crystal & symmetry & system & theory & E_vac − EF [eV] \\
\hline
YRh₄ZnIn₂ & P4/mmm, tetragonal & (001) surface plane, top layer half a plane of Rh, then ZnIn & r2SCAN & 4.0 \\
TaNiB & Pnma, orthorhombic & (112) surface plane, spin-restricted & r2SCAN & 4.6 \\